Simulation summary

When Ba2Rh2GeSi in P4mm is calculated with r²SCAN+rVV10, the root-mean-square Fermi velocity is 3.95 ×10⁵ m/s and the maximum plasma energy ħω_p is 2.82 eV.